When F₂Fe (Pbca) is calculated with r2SCAN+U, the shortest Fe–F distance is 2.03 angstrom.